## MgMnIn₄Se₈ [No. 160]
r2SCAN+rVV10 results
phonon contribution to the entropy (T = 50 K): 80 J/(mol K)
phonon contribution to the entropy (T = 100 K): 213 J/(mol K)
phonon contribution to the entropy (T = 200 K): 412 J/(mol K)
phonon contribution to the entropy (T = 298 K): 543 J/(mol K)
phonon contribution to the entropy (T = 600 K): 781 J/(mol K)
phonon contribution to the entropy (T = 1000 K): 958 J/(mol K)